| Compound | Symmetry | Method | Cell volume [Å³] | Number of atoms in the cell |
|---|---|---|---|---|
| trigonal TiSnS$_{2}$Se$_{2}$ | P3m1 | PBE+D3(BJ) | 131.4 | 6 |